Simulation summary

r²SCAN+rVV10 gives HgIn2Se3 (Pmma) a ρ_calc of 5.94 g/cm³, a decomposition energy ΔEd (compound minus competing phases) of 149 meV per atom and a cohesive energy Ec of 2.77 eV per atom.